First-principles data

- Fe5Sn in P-3m1: HSE density of states within about 0.2 eV of the Fermi energy 0.191 states/eV per atom, spin polarisation near the Fermi level 14.56 %, maximum local spin moment 2.944 Bohr magnetons
- MgSb4Se7 in C2/m: r2SCAN+rVV10 dE_g/dP -34.1 meV/GPa, computed bandgap volume deformation potential α_V 0.99 eV, computed logarithmic volume derivative of the minimum direct bandgap 0.99 eV, incompressibility K 29.0 GPa
- Ba₃In₂Zn in P4/mmm, #123: HSE Hill shear modulus 12.92 GPa, VRH-averaged elastic modulus E 32.28 GPa, c11 30.13 GPa, c12 15.81 GPa, c13 17.58 GPa, c33 31.22 GPa
- Sn3Bi in Fm-3m: r2SCAN+rVV10 real relative permittivity (n² − k²) at 633 nm -30, ε_2 at 633 nm 24
- α-PbO2-type SnO2 in Pbcn, at 300 K: r²SCAN single-grain lattice thermal conductivity κ_l (a axis, 100 nm grain) 14 W/(m·K), single-grain lattice thermal conductivity κ_l (b axis, 100 nm grain) 12 W/(m·K), c-axis lattice thermal conductivity of a single 100 nm grain 16 W/(m·K)
- RbLuSe2 in R-3m, at 300 K: r2SCAN+rVV10 median phonon MFP for thermal transport 20 nm, thermal-conductivity-weighted median phonon group velocity 1.7 km s⁻¹, median relaxation time τ of the heat carriers 11 ps
- wurtzite gallium nitride in P6₃mc, #186, (Ca(Ga)–Cd(Ga)) defect complex: HSE total magnetisation (charge state -1) 1 Bohr magnetons, total magnetisation (charge state -2) 0 Bohr magnetons
- Au₂Pd₃V in Cmmm, #65: GGA-PBEsol (remark: not the ground state; without LO-TO splitting) top zone-centre optical mode 221 cm-1
- Ti₂V₃W₂ in R-3m, #166: r²SCAN 3d-projected electron count per Ti site in the occupied bands 2.9, barycentre of the filled part of the Ti 3d band referenced to the Fermi energy -1.59 eV, 3d-projected electron count per V site in the occupied bands 3.9, barycentre of the filled part of the V 3d band referenced to the Fermi energy -1.56 eV, 5d-projected electron count per W site in the occupied bands 5.1, barycentre of the filled part of the W 5d band referenced to the Fermi energy -2.18 eV
- LaPt4Al3 in R-3m, +0.75% biaxial strain in the (11-20) plane: r²SCAN density of states within about 0.2 eV of the Fermi energy 0.252 states/eV per atom, ΔE vs. the undeformed cell 1.328 meV per atom, average in-plane normal stress (+ tensile, − compressive) 1.594 GPa
- Li₅PdZn in R3m, #160: G0W0 from r2SCAN inelastic lifetime τ of 2 eV electrons in the G0W0 approximation 3.3 fs, hot-electron inelastic mean free path at 2 eV calculated with G0W0 3.1 nm, hot-electron inelastic mean free path at 5 eV calculated with G0W0 0.82 nm, G0W0 hole lifetime at 2 eV 8.4 fs, hole IMFP at 2 eV (G0W0) 1.9 nm
- α-triphosphorus pentanitride (20-1) surface in C2/c, #15, terminated by half a plane of P, with P and N beneath, from the bulk band edges: r²SCAN surface ionization potential (IP) 6.59 eV
- Ca₂PPd₆ in C2/m, #12: r²SCAN (remark: metallic, and in good metals electrons carry most of the heat) Pugh's ratio B/G 3.75, longitudinal speed of sound 4.47 km s⁻¹, v_t 1.98 km s⁻¹, average speed of sound 2.23 km s⁻¹, Θ_D 257 K, minimum phonon thermal conductivity 0.70 W/(m·K)
- LaBi(100)/RuGe(100) stack: r2SCAN+rVV10 (remark: this method failed a lab check: work of separation) work of separation 2.01 J/m2
- Ag1.75Cu0.25CdSiS4 in Pmn21, random alloy: r²SCAN alloy mixing energy E_mix 5.0 meV per atom, regular-solution interaction parameter 0.182 eV per shared site, volumetric mass density 4.50 g/cm³, volume in excess of the Vegard's law prediction -0.1 %
- LaTe₃Y in Cmcm, #63: r2SCAN+rVV10 lanthanum electric field gradient (V_zz) -6.27 ×10²¹ V/m², La quadrupolar asymmetry parameter η_Q 0.57, magnitude of C_Q(La) 31.2 MHz, position of the highest-frequency peak in the lanthanum NQR spectrum 6.46 MHz, yttrium electric field gradient (V_zz) -3.00 ×10²¹ V/m², Y quadrupolar asymmetry parameter η_Q 0.01